Calculated properties

DFT (r2SCAN) gives Y12Ni6Ge (Im-3) a magnetic moment of 0.08 μB/atom.

r²SCAN+rVV10 gives monoclinic Ga(CO3)F (P2/c) a magnetic moment of 0.00 μB/atom.

r²SCAN+U predicts that cubic Ba2FeSbO6 (Fm-3m) has a magnetic moment of 0.00 μB/atom.

DFT (r2SCAN) gives orthorhombic Li3Sr2Sn5 (Ibam) a magnetic moment of 0.00 μB/atom.